DFT results

cubic W2HfO8, substitutional Al impurity at the Hf site (Al(Hf))
functional: r2SCAN with HSE06 band edges
remark: further charges may be stable
emission FWHM at 300 K for electron capture in charge state 0: 0.81 eV

Ta2O5–TiO2–ZrO2 glass (57.5 mol% Ta2O5, 29.9 mol% TiO2, 12.6 mol% ZrO2)
functional: r2SCAN+rVV10
remark: a learned potential made the glass
density d: 6.87 g/cm3